Computed values

HSE06 run on ZrO2, Sb migration by the interstitial mechanism, monoclinic, charge -1 (remark: r2SCAN's value in the smaller cell, where this and the later corrections are taken, differs from the larger cell's by 0.21 eV; this method missed its lab check) finished: migration barrier (within the (1 0 0) plane) = 1.69 eV
RPA+ on r2SCAN's orbitals run on zinc-blende ZnS, diffusion of interstitial He, charge state 0 (remark: this method missed its lab check) finished: migration barrier (in all three dimensions) = 0.71 eV
HSE06 run on SiC (F-43m), B migration by the vacancy mechanism, 3C, on Si's site, paired with a vacancy of Si, charge 0, unpaired electrons: 1 finished: migration barrier (in all three dimensions) = 7.63 eV, top of the highest hop in which the guest moves = 6.65 eV
r2SCAN run on corundum alumina, diffusion of interstitial Ga, charge state +3 finished: migration barrier (in all three dimensions) = 2.74 eV
RPA+ on r2SCAN's orbitals run on bixbyite indium oxide, diffusion of interstitial Ni, charge state +2, unpaired electrons: 2 (remark: this method missed its lab check) finished: migration barrier (in all three dimensions) = 1.23 eV
HSE06 run on BN (F-43m), Ca migration by the vacancy mechanism, zinc-blende, on B's site, paired with a vacancy of B, charge -4 finished: migration barrier (in all three dimensions) = 4.08 eV
r2SCAN on a learned potential's paths run on L10 MnIr (No. 123), Ir diffusion via vacancies, path: the easiest finished: migration barrier = 2.46 eV
r2SCAN run on garnet YAG, diffusion of interstitial Li, charge state +1 (remark: this method missed its lab check) finished: migration barrier (in all three dimensions) = 0.27 eV
r2SCAN+rVV10 on a learned potential's paths run on Cd₇ZnTe₈ (No. 216), diffusion of interstitial Te, path: the easiest finished: migration barrier = 0.34 eV
HSE06 run on magnesium oxide (MgO), diffusion of interstitial F, charge state +1 (remark: At the highest saddle the closed shell isn't the lowest electronic state) finished: migration barrier (in all three dimensions) = 3.23 eV
CCSD(T) embedded in RPA+ run on gallium antimonide (GaSb), diffusion of interstitial Br, charge state +1 (remark: The final single points moved r2SCAN's barrier by -0.14 eV, so it depends on the k-points, or on which electronic state a run finds; not checked against measurements) finished: migration barrier (in all three dimensions) = 1.16 eV
r2SCAN run on cuprite cuprous oxide, diffusion of interstitial He, charge state 0 finished: migration barrier (in all three dimensions) = 0.03 eV
HSE06 run on rhombohedral lanthanum aluminate, diffusion of interstitial Cu, charge state +1 finished: migration barrier (in all three dimensions) = 1.07 eV
r2SCAN on a learned potential's paths run on chalcopyrite copper indium sulfide, Cu diffusion via vacancies, ion charge: 1, path: the easiest finished: migration barrier = 1.17 eV
r2SCAN run on ordered zinc-blende SiGe, diffusion of interstitial Ta, charge state +1, unpaired electrons: 2 finished: migration barrier (in all three dimensions) = 2.03 eV
r2SCAN+U on a learned potential's paths run on strontium molybdate(IV) (SrMoO₃) (No. 12), Sr diffusion via vacancies, ion charge: 2, path: the easiest finished: migration barrier = 2.88 eV
r2SCAN on a learned potential's paths run on BaLa₂O₄ (No. 62), O diffusion via vacancies, ion charge: -2, path: the easiest finished: migration barrier = 0.41 eV